CuTl<sub>2</sub>CsCl<sub>5</sub> (space group I422, no. 97)
functional: r²SCAN+U+rVV10
Curie–Weiss temperature: -23 K

VMg<sub>3</sub>I<sub>8</sub> (space group R-3m, no. 166)
functional: r²SCAN+U+rVV10
Curie–Weiss temperature: -8.7 K

RhMnCuO<sub>6</sub> (space group C2/c, no. 15)
functional: DFT (r2SCAN)
Curie–Weiss temperature: -244 K

V<sub>3</sub>Zn<sub>2</sub>MgO<sub>8</sub> (space group C2/m, no. 12)
functional: r²SCAN+U
Curie–Weiss temperature: -39 K

RhCoTe<sub>4</sub> (space group P2<sub>1</sub>/c, no. 14)
functional: DFT (r2SCAN)
Curie–Weiss temperature: 265 K

Tl2MnBr4 (space group P21/m)
functional: r²SCAN+U+rVV10
Curie–Weiss temperature: -6.0 K

Mn<sub>5</sub>(SO<sub>3</sub>)<sub>2</sub>(SO<sub>4</sub>)(OH)<sub>4</sub>·2H<sub>2</sub>O (space group P2<sub>1</sub>/m, no. 11)
functional: r²SCAN+U
Curie–Weiss temperature: -52 K

IrCrSrO<sub>6</sub> (space group P312, no. 149)
functional: DFT (r2SCAN)
Curie–Weiss temperature: -491 K

MnSrGe (space group P4/nmm, no. 129)
functional: DFT (r2SCAN)
Curie–Weiss temperature: -1440 K

Ni2GeSe3 (space group Imm2)
functional: DFT (r2SCAN)
Curie–Weiss temperature: -24 K

CaFe3O(PO4)3 (space group P21/m)
functional: r²SCAN+U
Curie–Weiss temperature: -354 K

MgAg<sub>7</sub>F<sub>12</sub> (space group R-3, no. 148)
functional: DFT (r2SCAN)
Curie–Weiss temperature: 148 K